* Ti3La2K2O10 in I4/mmm: r²SCAN+rVV10 unit cell volume (Z = 2) 442.7 Å³
* Fe3MnNb2 in P6_3/mmc: PBEsol unit cell volume (Z = 2) 149.5 Å³
* Cu2CdSiO4 in C2/m: SevenNet-l3i5 (machine-learned potential) unit cell volume (Z = 2) 193.7 Å³
* BiNa2KBr6 in R3: r²SCAN unit cell volume (hexagonal axes, Z = 3) 1017 Å³
* AgAuGa2S8 in P-1: MACE-MPA-0 (machine-learned potential) unit cell volume (Z = 1) 243.0 Å³
* Mn2RuBa3O9 in Cm: PBE+U unit cell volume 423.9 Å³, number of formula units Z 2, volume per atom 14.13 Å³
* Al2Cu2PtIrHf2 in Pmmm: PBEsol unit cell volume 122.6 Å³, number of atoms in the cell 8
* InScN2 in Cmmm: PET-OMAD-S (machine-learned potential) unit cell volume 285.6 Å³, number of formula units Z 6
* CdS (cadmium sulfide) in R3m: rev-vdW-DF2 unit cell volume (hexagonal axes, Z = 18) 934.2 Å³, volume per atom 25.95 Å³
* TlNiS in C2/m: HISS (remark: doubtful: it relaxed to a cell whose proportions differ from the given one's by over 8%) unit cell volume (12 atoms) 261.1 Å³
* ZrCdTlKS4 in I222: PBEsol unit cell volume (16 atoms) 392.7 Å³
* Sc2InAlN4 in P4/mmm: PBEsol unit cell volume 87.91 Å³, number of atoms in the cell 8, volume per atom 10.99 Å³
* NaSnP in P63mc: r²SCAN+rVV10 unit cell volume 150.8 Å³, number of atoms in the cell 6
* Si2GeSn in Ama2: LDA unit cell volume 369.8 Å³, number of formula units Z 4
* ordered SnWS2Te0.5Se1.5 in P3m1: rVV10 unit cell volume (12 atoms) 275.6 Å³
* CuTaMg2 in I4/mmm: EAM (force field) unit cell volume (16 atoms) 296.0 Å³